First-principles data

hexagonal BiTa3S6 in P6_3/mcm, temperature: 300 by Boltzmann equation in r2SCAN → average lattice thermal conductivity at 300 K from the Boltzmann transport equation with r2SCAN 9.04 W m-1 K-1, smallest principal value of the lattice thermal conductivity tensor at 300 K from the Boltzmann transport equation with r²SCAN 2.99 W m-1 K-1, ratio of maximum to minimum directional lattice thermal conductivity at 300 K from the Boltzmann transport equation with the r2SCAN functional 4.04, mean ratio of phonon line width to phonon frequency at 300 K (DFT-BTE, r2SCAN) 0.58 %, proportion of κ_L due to wave-like phonon tunnelling at 300 K (Boltzmann equation, r2SCAN) 1.48 %
cubic RaPo in Fm-3m, temperature: 300 by Boltzmann equation in r2SCAN+rVV10 → average lattice thermal conductivity at 300 K from the Boltzmann transport equation with r2SCAN 5.97 W m-1 K-1, smallest principal value of the lattice thermal conductivity tensor at 300 K from the Boltzmann transport equation with r²SCAN 5.97 W m-1 K-1, ratio of maximum to minimum directional lattice thermal conductivity at 300 K from the Boltzmann transport equation with the r2SCAN functional 1.00, mean ratio of phonon line width to phonon frequency at 300 K (DFT-BTE, r2SCAN) 1.00 %, proportion of κ_L due to wave-like phonon tunnelling at 300 K (Boltzmann equation, r2SCAN) 1.00 %
orthorhombic YScSe3 in Pnma, temperature: 300 by Boltzmann equation in r2SCAN → average lattice thermal conductivity at 300 K from the Boltzmann transport equation with r2SCAN 1.73 W m-1 K-1, smallest principal value of the lattice thermal conductivity tensor at 300 K from the Boltzmann transport equation with r²SCAN 1.57 W m-1 K-1, ratio of maximum to minimum directional lattice thermal conductivity at 300 K from the Boltzmann transport equation with the r2SCAN functional 1.26, mean fractional phonon linewidth ⟨Γ/ω⟩ at T = 300 K from r²SCAN 2.3 %, proportion of κ_L due to wave-like phonon tunnelling at 300 K (Boltzmann equation, r2SCAN) 16.47 %
MgBeSiO4 in Cmcm, temperature: 300 by Boltzmann equation in r2SCAN → average lattice thermal conductivity at 300 K from the Boltzmann transport equation with r2SCAN 32.07 W m-1 K-1, lattice thermal conductivity along the least conductive direction at 300 K (r2SCAN) 20.9 W m-1 K-1, ratio of maximum to minimum directional lattice thermal conductivity at 300 K from the Boltzmann transport equation with the r2SCAN functional 2.36, mean ratio of phonon line width to phonon frequency at 300 K (DFT-BTE, r2SCAN) 0.90 %, proportion of κ_L due to wave-like phonon tunnelling at 300 K (Boltzmann equation, r2SCAN) 1.00 %
orthorhombic BaCd2Sb2 in Pnma, temperature: 300 by Boltzmann equation in r2SCAN+rVV10 → average lattice thermal conductivity at 300 K from the Boltzmann transport equation with r2SCAN 0.74 W m-1 K-1, smallest principal value of the lattice thermal conductivity tensor at 300 K from the Boltzmann transport equation with r²SCAN 0.53 W m-1 K-1, ratio of maximum to minimum directional lattice thermal conductivity at 300 K from the Boltzmann transport equation with the r2SCAN functional 2.05, mean ratio of phonon line width to phonon frequency at 300 K (DFT-BTE, r2SCAN) 3.86 %, proportion of κ_L due to wave-like phonon tunnelling at 300 K (Boltzmann equation, r2SCAN) 18.75 %